formula, space group, system, experiment, theory, Sommerfeld coefficient γ [mJ/(mol K²)]
Co5Al2In, "Cmmm, orthorhombic", -, -, PBEsol+DMFT, 113.12
IrCu2Ni, "I4/mmm, tetragonal", -, -, PBEsol+DMFT, 23.404
Ni5Cu4, I4/mmm, "(001) surface, 5.2 Å film", -, PBEsol+DMFT, 159.66
YRh2GeP, "I4mm, tetragonal", -, -, PBEsol+DMFT, 7.890
Ti2V2CN3, Cmmm, +3.6% uniaxial strain along [001], -, PBEsol+DMFT, 12.824
TaZr2TiN4, "Cmmm, orthorhombic", -, -, PBEsol+DMFT, 8.544
Nb2Ga3, "Cmcm, orthorhombic", -, -, PBEsol+DMFT, 5.795
RhNi3Cu3, Cm, -, -, PBEsol+DMFT, 49.567
WMo3S4Te4, "P-6m2, hexagonal", -, -, PBEsol+DMFT, 5.00
La2Ir3NiP4, "P-4m2, tetragonal", shear strain of +1.2% between the [110] and [001] directions, -, PBEsol+DMFT, 13.99
Ti3IrPdIn3, "P-6, hexagonal", -, -, PBEsol+DMFT, 19.128
cobalt disilicide (CoSi2), "I4/mcm, tetragonal", -, CoSi2 (Fm-3m): Sommerfeld coefficient 3.69 mJ/(mol K²) (low-temperature specific heat), PBEsol+DMFT, 2.859
YTiSe, "P4/nmm, tetragonal", -, -, PBEsol+DMFT, 14.967
Co2Cu4Al, C2/m, "-3% biaxial strain in the (001) plane, other dimensions held", -, PBEsol+DMFT, 14.434
Y3Fe2B2N3, "I4/mmm, tetragonal", -, -, PBEsol+DMFT, 23.49
W2Fe3Si, "P6_3/mmc, hexagonal", -, -, PBEsol+DMFT, 50.058
Co4Ni3Cu, "P2/m, monoclinic", uniaxial [010] strain of +1%, -, PBEsol+DMFT, 142.56
NbIr, P4/mmm, -, -, PBEsol+DMFT, 4.000
MgZr2Ti, "P4/mmm, tetragonal", -, -, PBEsol+DMFT, 8.676
NbTiCo10, "R-3, rhombohedral", -, -, PBEsol+DMFT, 98.62
molybdenum digermanide (MoGe2), "P6_222, hexagonal", +0.75% (0001) biaxial strain, -, PBEsol+DMFT, 1.131
Ti2Cu3Al, "Cmmm, orthorhombic", -, -, PBEsol+DMFT, 22.656
TaCo3, "Fmmm, orthorhombic", -, -, PBEsol+DMFT, 31.812
NiNa2CuO4, "P2/m, monoclinic", -, -, PBEsol+DMFT, 27.032
TaW3Nb, "Fmm2, orthorhombic", -, -, PBEsol+DMFT, 6.385
Ni5Co2SiGe3, "P3m1, trigonal", shear strain of +5.4% between the [1-100] and [11-20] directions, -, PBEsol+DMFT, 18.55
MoIr2Co, "Ama2, orthorhombic", uniaxial [100] strain of +1%, -, PBEsol+DMFT, 11.784
dimanganese nitride (Mn2N), "P6_3/mmc, hexagonal", at 2 GPa, -, PBEsol+DMFT, 9.459
Cr8N(100) surface, "P4_2/mnm, tetragonal", film thickness 4.1 Å, -, PBEsol+DMFT, 34.065
NiAgCu3(11-20) surface, "R3m, rhombohedral", film thickness 3.9 Å, -, PBEsol+DMFT, 14.630
CsCo2P2, "I4/mmm, tetragonal", -, -, PBEsol+DMFT, 5.715
Ti3C2Ta, "P6_3/mmc, hexagonal", -, -, PBEsol+DMFT, 10.410